First-principles data

r²SCAN+rVV10 run on LuMgCrS4 (space group Imma) finished: unit cell volume (Z = 4) = 584.9 Å³
optB88-vdW run on SnZnAg2S4 (space group I-42m) finished: unit cell volume (Z = 2) = 382.7 Å³
MS-B86bl run on Y2Sc6SbAs7 (space group Imm2) finished: unit cell volume = 718.2 Å³, number of atoms in the cell = 32
LDA run on Cd3S2Te (space group P3m1) finished: unit cell volume (Z = 1) = 161.1 Å³